Simulation summary

formula	space group	functional	unit cell volume (Z = 2) [Å³]
Li2BaSnO4	I-42m	r2SCAN+D3(BJ)	220.9